Simulation summary

Nb at the Sn position in monoclinic Cd2Sn2SbP3 (C2, #5) (Δμ at the growth limit of lowest defect ΔHf) was studied in r²SCAN+rVV10 with HSE06 band edges, where its formation energy ΔEf with the Fermi level at the center of the bandgap equals 2.20 eV.

Within r²SCAN with HSE06 band edges, F at the O position in monoclinic CuGaOS (P21/c, #14) (Δμ at the growth limit of lowest defect ΔHf) is found to have a formation energy ΔEf with the Fermi level at the center of the bandgap of 1.61 eV.

Within r²SCAN+rVV10 with HSE06 band edges, an Ag vacancy in tetragonal YAgTe2 (P-421m, #113) (Δμ at the growth limit of lowest defect ΔHf) is found to have a formation energy ΔEf with the Fermi level at the center of the bandgap of 0.06 eV.

Within r²SCAN with HSE06 band edges, the H interstitial in tetragonal MgGa2SiN4 (I-42m, #121) (Δμ at the growth limit of lowest defect ΔHf) is found to have a formation energy ΔEf with the Fermi level at the center of the bandgap of 1.67 eV.